DFT results

At the r²SCAN, harmonic, at constant volume level, MgZn2P2 (P-3m1) shows a r²SCAN-calculated harmonic lattice heat capacity Cv at 298 K of 114.5 J/(mol K). At the r²SCAN+rVV10, harmonic, at constant volume level, cubic CdTe2 (Pa-3, no. 205) (element: Te) shows a r²SCAN-calculated harmonic lattice heat capacity Cv at 298 K of 73.5 J/(mol K). According to r²SCAN, harmonic, at constant volume, cubic perovskite MgTlF3 has a r²SCAN-calculated harmonic lattice heat capacity Cv at 298 K of 111.0 J/(mol K). According to r²SCAN, harmonic, at constant volume, monoclinic WMgYLiN4 (Pc, no. 7) has a r²SCAN-calculated harmonic lattice heat capacity Cv at 298 K of 145.6 J/(mol K). At the r²SCAN+rVV10, harmonic, at constant volume level, monoclinic Ge2Te3 (C2/m, no. 12) shows a r²SCAN-calculated harmonic lattice heat capacity Cv at 298 K of 119.0 J/(mol K). At the r²SCAN+rVV10, harmonic, at constant volume level, rhombohedral Sr2CsAs (R-3m, no. 166) shows a r²SCAN-calculated harmonic lattice heat capacity Cv at 298 K of 98.0 J/(mol K). At the r²SCAN, harmonic, at constant volume level, rhombohedral ordered Hf0.5Ti0.5N (R-3m, no. 166) shows a r²SCAN-calculated harmonic lattice heat capacity Cv at 298 K of 38.4 J/(mol K). At the r²SCAN, harmonic, at constant volume level, Cd2Ge2As3N (C2) shows a r²SCAN-calculated harmonic lattice heat capacity Cv at 298 K of 180.0 J/(mol K). According to r²SCAN+rVV10, harmonic, at constant volume, cubic Al5Se8 (F-43m, no. 216) has a r²SCAN-calculated harmonic lattice heat capacity Cv at 298 K of 300 J/(mol K). According to r²SCAN, harmonic, at constant volume, trigonal Bi2Ca4O9 (P-3c1, no. 165) has a r²SCAN-calculated harmonic lattice heat capacity Cv at 298 K of 303 J/(mol K). At the r²SCAN, harmonic, at constant volume level, monoclinic Al2CaO4 (P21/m, no. 11) shows a r²SCAN-calculated harmonic lattice heat capacity Cv at 298 K of 119.7 J/(mol K). Experiment gives Al2CaO4 (P21/c) a heat capacity of 120.8 J/(mol K) (298.15 K). At the r²SCAN, harmonic, at constant volume level, cubic perovskite MgCsF3 shows a r²SCAN-calculated harmonic lattice heat capacity Cv at 298 K of 112.0 J/(mol K). At the r²SCAN, harmonic, at constant volume level, Ca6TiO8 (Fm-3m) shows a r²SCAN-calculated harmonic lattice heat capacity Cv at 298 K of 303 J/(mol K). At the r²SCAN, harmonic, at constant volume level, rhombohedral SnScO2 (R-3m, no. 166) shows a r²SCAN-calculated harmonic lattice heat capacity Cv at 298 K of 83.2 J/(mol K). At the r²SCAN, harmonic, at constant volume level, tetragonal BaS2 (I4/mcm, no. 140) (element: Ba) shows a r²SCAN-calculated harmonic lattice heat capacity Cv at 298 K of 69.6 J/(mol K). According to r²SCAN, harmonic, at constant volume, orthorhombic VTi3C4 (Cmmm, no. 65) has a r²SCAN-calculated harmonic lattice heat capacity Cv at 298 K of 136.8 J/(mol K). According to r²SCAN, harmonic, at constant volume, monoclinic Hf5YN6 (C2/m, no. 12) has a r²SCAN-calculated harmonic lattice heat capacity Cv at 298 K of 240 J/(mol K). According to r²SCAN, harmonic, at constant volume, tetragonal Cu4ErGe2 (P42/mnm, no. 136) has a r²SCAN-calculated harmonic lattice heat capacity Cv at 298 K of 166.6 J/(mol K). At the r²SCAN, harmonic, at constant volume level, tetragonal ordered Mg0.25Zn0.75O (I4/mmm, no. 139) shows a r²SCAN-calculated harmonic lattice heat capacity Cv at 298 K of 41.2 J/(mol K). According to r²SCAN+rVV10, harmonic, at constant volume, defect chalcopyrite In2CdTe4 has a r²SCAN-calculated harmonic lattice heat capacity Cv at 298 K of 170.1 J/(mol K). According to r²SCAN, harmonic, at constant volume, monoclinic Ti2ScN3 (C2/m, no. 12) (element: Ti) has a r²SCAN-calculated harmonic lattice heat capacity Cv at 298 K of 109.8 J/(mol K). At the r²SCAN, harmonic, at constant volume level, tetragonal MgY2Ge2 (P4/mbm, no. 127) shows a r²SCAN-calculated harmonic lattice heat capacity Cv at 298 K of 118.0 J/(mol K). According to r²SCAN, harmonic, at constant volume, monoclinic Zn5Ta17 (P2/m, no. 10) has a r²SCAN-calculated harmonic lattice heat capacity Cv at 298 K of 530 J/(mol K). At the r²SCAN, harmonic, at constant volume level, orthorhombic WLa2N3 (Immm, no. 71) shows a r²SCAN-calculated harmonic lattice heat capacity Cv at 298 K of 125.4 J/(mol K).